Simulation summary

LDA run on NiCuAl2 (No. 123) finished: cell volume V (Z = 1) = 47.56 Å³, volume per atom = 11.89 Å³